r2SCAN+rVV10 predicts that C₁₀H₁₂CdN₁₀O₁₂ (space group P-1) has an electrons per atom (filled shells, Cd 4d) of 10, a band centre from the valence band top (filled shells, Cd 4d) of -6.39 eV, an electrons per atom (filled shells, C 2p) of 2.2, a band centre from the valence band top (filled shells, C 2p) of -5.64 eV, an electrons per atom (filled shells, O 2p) of 4.7 and a band centre from the valence band top (filled shells, O 2p) of -3.39 eV.

r2SCAN predicts that K₂ZnZr₂F₁₂·6H₂O (space group P2₁/c) has an electrons per atom (filled shells, K 3p) of 6.0, a band centre from the valence band top (filled shells, K 3p) of -10.17 eV, an electrons per atom (filled shells, Zn 3d) of 10, a band centre from the valence band top (filled shells, Zn 3d) of -3.05 eV, an electrons per atom (filled shells, Zr 4d) of 1.5 and a band centre from the valence band top (filled shells, Zr 4d) of -3.71 eV.

r2SCAN+rVV10 gives AuCsKP (space group P2₁/m) an electrons per atom (filled shells, Cs 5p) of 6.0, a band centre from the valence band top (filled shells, Cs 5p) of -9.84 eV, an electrons per atom (filled shells, K 3p) of 6.0, a band centre from the valence band top (filled shells, K 3p) of -15.08 eV, an electrons per atom (filled shells, Au 5d) of 9.7 and a band centre from the valence band top (filled shells, Au 5d) of -4.05 eV.

r2SCAN gives LaPPd₂Si (space group I4mm) an electrons per atom (filled shells, Si 3p) of 2.7, a band centre from the Fermi level (filled shells, Si 3p) of -3.73 eV, an electrons per atom (filled shells, P 3p) of 3.7 and a band centre from the Fermi level (filled shells, P 3p) of -4.02 eV.